Computed values

| formula | space group | case | method | result |
|---|---|---|---|---|
| C14 Laves phase KAu₂ | - | - | r2SCAN meta-GGA | average phonon frequency of the K atoms 136 cm^-1; average phonon frequency of the Au atoms 73 cm^-1 |
| monoclinic Ca₂MgRhO₆ | C2/m, No. 12 | - | r2SCAN meta-GGA | elastic tensor component C46 -8.9 GPa |
| orthorhombic YRhBi | Pnma, No. 62 | - | r2SCAN meta-GGA | resistivity × MFP, worst axis 28.4 ×10⁻¹⁶ Ω m² |
| monoclinic ordered ZrTe₀.₅Se₁.₅ | Cc, No. 9 | - | r2SCAN+rVV10 | mean atomic volume 28.0 Å³/atom |
| monoclinic KLiCeS₃ | P2₁/m, No. 11 | - | r2SCAN+rVV10 | barycentre of the filled part of the S 3p band referenced to the valence band edge E_v -1.17 eV |
| orthorhombic C₄H₄CdN₁₀ | Pbcn, No. 60 | at 300 K | r2SCAN+rVV10 | frequency below which phonons contribute 90% of κ_L in 100 nm grains 141 cm^-1 |
| Co2InGe2 | P-3m1 | - | BLYP | formation energy 0.08 eV per atom |
| monoclinic La₄As₂PTe | P2/m, No. 10 | - | r2SCAN+rVV10 | elastic tensor component C11 124 GPa; elastic tensor component C12 37.2 GPa; elastic tensor component C13 52.6 GPa; elastic tensor component C22 124 GPa; elastic tensor component C23 52.0 GPa; elastic tensor component C33 109 GPa |
| monoclinic CsGaTe₂ | C2/c, No. 15 | - | HSE06 hybrid DFT | theoretical smallest valence-to-conduction band separation at the same k-point 2.29 eV; bandgap calculated with spin–orbit coupling (SOC) 2.09 eV; theoretical direct gap E_g,dir with spin-orbit coupling included 2.09 eV |
| Mg2CdZnO4 | P3m1 | +2.4% biaxial strain in the (0001) plane | optPBE-vdW | hole effective mass (harmonic mean over directions) 1.030 m_0; energy relative to the unstrained structure 6.847 meV per atom; half-trace of the in-plane stress tensor (compression negative) 3.342 GPa |
| Heusler ErPd₂Sn | - | - | r2SCAN meta-GGA | bare intraband plasma frequency ħω_p 4.67 eV; lowest volume plasmon energy E_p 13.07 eV; plasmonic FOM (−Re ε/Im ε) at 633 nm 0.47; solar absorptivity of the opaque material 43 %; light transmittance τ_v of a 10 nm layer 38 %; average interband ε₂ between 800 and 2500 nm 28 |
| BaAg6Sn6 | Immm | - | r2SCAN meta-GGA | number of electrons in occupied 5p states per Sn atom 2.9; centre of gravity of the occupied Sn 5p states with respect to the Fermi energy -3.08 eV |